DFT results

At the r2SCAN level, Sc6RuGa2 in P-62m shows an Im ε_inter at ħω = 0.5 eV of 72, an Im ε_inter at ħω = 0.75 eV of 59, an Im ε_inter at ħω = 1 eV of 38, an Im ε_inter at ħω = 1.25 eV of 27, an Im ε_inter at ħω = 1.5 eV of 19 and an Im ε_inter at ħω = 2 eV of 12.
At the PBEsol level, BaGeF6 in R-3m shows an elastic stiffness c33 of 125.5 GPa, an elastic stiffness c44 of 19.38 GPa, an isotropic Poisson ratio (VRH) of 0.306, an aggregate compressional wave velocity V_P of 4.351 km/s, an isotropic aggregate V_S of 2.300 km/s and a Debye temperature from elastic constants of 320.2 K.
At the HSE06 level, N incorporated on the Se sublattice (N_Se) in GaSe2 in #1 (Wyck. 1a, frac. coords. 0.5 0.89 0.24) shows a (0/1-) thermodynamic transition level above the valence band edge of 0.41 eV and a (0/1-) thermodynamic transition level below the conduction band edge of 1.19 eV.
At the AFQMC level, ordered Cs0.5Rb0.5AsH in #8 shows a cohesive energy (E_coh) of 2.396 eV/atom.